Calculated properties

## Mg₂CdY₃Cu₃ (Amm2)
PET-MAD-S 1.6 (machine-learned potential) results
volume of the unit cell: 379.2 Å³
number of atoms in the cell: 18

## Cu2O (Pn-3m)
PBE results
volume of the conventional unit cell (Z = 2): 79.35 Å³
volume per atom: 13.22 Å³

## Sr₂Pt₃InGa₄ (P4̄m2)
r2SCAN results
volume of the unit cell (Z = 1): 206.2 Å³
volume per atom: 20.62 Å³

## Na₃LiMo₆Se₈ (P1̄)
r2SCAN results
unit cell volume: 363.1 Å³
number of formula units Z: 1